## yttrium pentaphosphate (space group C2/c), O and P on each other's sites, charge: 0
r2SCAN results
remark: ends as another defect, in which an exchanged atom lies far from the site that it was given
energy cost of swapping two nearby atoms: 9.15 eV

## ZrCu₁₂ (space group I4/mmm), Cu and Zr on each other's sites, charge: 0
r2SCAN results
energy cost of swapping two nearby atoms: 1.98 eV